r²SCAN predicts that K3PaO4 [P2/c] has an energy offset between the first and second valence bands of 0.00 eV.